Simulation summary

TiHfK₄O₆ [Cm] was studied in r2SCANh, where its unit cell volume (24 atoms) equals 400.8 Å³. Within r2SCAN, CoFeO₄H₂ [Pm] is found to have a volume of the conventional unit cell (Z = 1) of 61.28 Å³.